ScPtAl in Pnma / r2SCAN, harmonic / band-edge frequency ratio f_upper/f_lower of the first phononic bandgap calculated with r2SCAN (1 if no gap exists): 1.21 / r2SCAN ZPE: 35.5 meV/atom / harmonic vibrational entropy at 298 K from r2SCAN: 94.2 J/(mol K)
Fe₃RhIr₂ in Cmmm, no. 65 / DFT-r2SCAN / formation energy relative to the convex hull: 4 meV/atom / E_coh: 5.82 eV/atom / DOS at the Fermi level: 0.27 per eV per atom / γ_bare: 3.78 mJ/(mol K²) / ρ: 13.61 g/cm3 / formation energy per atom including spin-orbit coupling: -0.200 eV/atom